With HSE06, we obtain for a ruthenium interstitial defect in amorphous O-In-Ga-Zn (14.3 at.% In, 14.3 at.% Ga and 14.3 at.% Zn, balance O) (remark: this method missed its lab check; a learned potential made the glass; only 3 of 6 sites gave a value) a standard deviation over sites of the vertical charge transition level above the VBM, charge 0 to +1 of 0.53 eV.

With HSE06, we obtain for a silver interstitial defect in amorphous O-Nb (28.6 at.% Nb, balance O) (remark: this method missed its lab check; a learned potential made the glass; often inside a band) a standard deviation over sites of the vertical charge transition level above the VBM, charge +1 to +2 of 0.16 eV.

Calculations on interstitial Cu in amorphous HfO2 with HSE06 (remark: this method missed its lab check; a learned potential made the glass) yield a standard deviation over sites of the vertical charge transition level above the VBM, charge +3 to +2 of 0.19 eV, a standard deviation over sites of the vertical charge transition level above the VBM, charge +2 to +1 of 0.42 eV, a standard deviation over sites of the vertical charge transition level above the VBM, charge +1 to +2 of 0.27 eV, a standard deviation over sites of the vertical charge transition level above the VBM, charge 0 to +1 of 0.26 eV, a standard deviation over sites of the vertical charge transition level above the VBM, charge 0 to -1 of 0.17 eV and a standard deviation over sites of the vertical charge transition level above the VBM, charge -1 to 0 of 0.17 eV.

With HSE06, we obtain for a gallium-on-tantalum substitution in amorphous O-Ta (28.6 at.% Ta, balance O) (remark: this method missed its lab check; a learned potential made the glass; only 3 of 6 sites gave a value) a standard deviation over sites of the vertical charge transition level above the VBM, charge -4 to -3 of 0.15 eV.

With HSE06, we obtain for a copper-on-silicon substitution in amorphous Si-N-O (40 at.% N and 20 at.% O, balance Si) (remark: this method missed its lab check in oxides; a learned potential made the glass) a standard deviation over sites of the vertical charge transition level above the VBM, charge -1 to -2 of 0.48 eV and a standard deviation over sites of the vertical charge transition level above the VBM, charge -2 to -1 of 0.50 eV.

With HSE06, we obtain for an yttrium-on-lanthanum substitution in amorphous O-La-Si (18.2 at.% La and 18.2 at.% Si, balance O) (remark: this method missed its lab check; a learned potential made the glass; only 2 of 6 sites gave a value) a standard deviation over sites of the vertical charge transition level above the VBM, charge +1 to 0 of 0.08 eV and a standard deviation over sites of the vertical charge transition level above the VBM, charge -1 to 0 of 0.34 eV.

Calculations on a missing oxygen atom in amorphous O-Si (33.3 at.% Si, balance O) with HSE06 (remark: this method missed its lab check; a learned potential made the glass; HSE06 spreads holes too much in silica; only 5 of 12 sites gave a value) yield a standard deviation over sites of the vertical charge transition level above the VBM, charge -1 to -2 of 0.53 eV.

Calculations on a silver-on-germanium substitution in amorphous O-Ge (33.3 at.% Ge, balance O) with HSE06 (remark: this method missed its lab check; a learned potential made the glass) yield a standard deviation over sites of the vertical charge transition level above the VBM, charge -2 to -1 of 0.48 eV.

With HSE06, we obtain for a gallium-on-indium substitution in amorphous O-In (40 at.% In, balance O) (remark: this method missed its lab check; a learned potential made the glass; only 3 of 6 sites gave a value) a standard deviation over sites of the vertical charge transition level above the VBM, charge +1 to 0 of 0.47 eV.

With HSE06, we obtain for holes trapped by the film itself in amorphous HfSiO4 (remark: this method missed its lab check; a learned potential made the glass) a standard deviation over sites of the vertical charge transition level above the VBM, charge +2 to +1 of 0.22 eV and a standard deviation over sites of the vertical charge transition level above the VBM, charge +1 to 0 of 0.33 eV.